Compound & Space group & Functional & Volume of the conventional unit cell [Å³] & Number of atoms in the cell \\
\hline
Cd$_5$S$_2$Se$_3$ & C2/m & SevenNet-l3i5 (machine-learned potential) & 453.3 & 20 \\